Calculated properties

Crystal & Space group & Case & Functional & Result \\
\hline
MoSc$_{3}$N$_{4}$ & P2/c, No. 13 & - & r2SCAN & density 5.46 g/cm³; energy above competing phases -7 meV/atom; cohesive energy 6.39 eV/atom \\
Al$_{3}$AsSb$_{2}$ & P3m1, No. 156 & -2.4% biaxial strain in (0001), no Poisson relaxation & PET-MAD-S 1.6 (machine-learned potential) & energy relative to the unstrained cell 13.78 meV/atom; mean in-plane stress, positive in tension -3.541 GPa \\